First-principles data

We ran r2SCAN meta-GGA on Ca2LaRhPt2Pb3 (Amm2) and found that its number of 5d electrons per platinum atom in filled states is 9.2, its Pt 5d-band center vs. E_F (occupied states) is -3.03 eV, its number of 6s electrons per lead atom in filled states is 1.6, its Pb 6s-band center vs. E_F (occupied states) is -8.88 eV, its number of 6p electrons per lead atom in filled states is 2.9 and its Pb 6p-band center vs. E_F (occupied states) is -2.59 eV.